First-principles data

compound  space group  functional  remark  energy of mixing from CsAgC2 and CsAgSi2 in the P42/mmc structure [meV/atom]
Ag2C3Cs2Si  Pmm2, orthorhombic  r2SCAN+D3(BJ)  doubtful: the cell and its end members may not have kept one structure  138.3